Computed values

HSE12s gives cubic double perovskite Sr₂MnWO₆ a volume of the conventional unit cell of 514.6 Å³ and a number of atoms in the cell of 40.
MACE-MPA-0 (machine-learned potential) gives SnSi2 (Fm-3m) a volume of the conventional unit cell (Z = 4) of 269.0 Å³.
PBEsol gives ilmenite-type manganese metastannate (R3̄) (remark: not the ground state) a volume of the conventional unit cell (hexagonal axes) of 359.1 Å³ and a number of atoms in the cell of 30.
r²SCAN+D3 gives orthorhombic dineodymium tritelluride (Pnma) a volume of the conventional unit cell (Z = 4) of 648.8 Å³.
PET-OMat-S (machine-learned potential) gives orthorhombic Co₂PtSi₆ (Immm) a volume of the conventional unit cell of 250.0 Å³, a number of formula units Z of 2 and a volume per atom of 13.89 Å³.
LDA predicts that NdZnSbO (P4/nmm) has a volume of the conventional unit cell (Z = 2) of 153.1 Å³.
r²SCAN predicts that hexagonal Rh₃PbSn₂ (P6̄2m) has a volume of the conventional unit cell of 119.5 Å³ and a number of atoms in the cell of 6.
r²SCAN predicts that Sc4Pd2CuAg (R-3m) has a volume of the conventional unit cell (hexagonal axes, 24 atoms) of 435.1 Å³ and a volume per atom of 18.13 Å³.
rev-vdW-DF2 gives monoclinic Mg₂CdI₆ (C2/m) a volume of the conventional unit cell of 629.6 Å³ and a number of formula units Z of 2.
HSEsol+SOC gives orthorhombic CeNi (Cmcm) a volume of the conventional unit cell of 153.9 Å³ and a number of formula units Z of 4.
rev-vdW-DF2 predicts that SnPtS2Se2 (Pm) has a volume of the conventional unit cell of 271.3 Å³ and a number of atoms in the cell of 12.
PBEsol predicts that tetragonal LaZn₂GaAs (P4/nmm) has a volume of the conventional unit cell of 194.7 Å³ and a number of formula units Z of 2.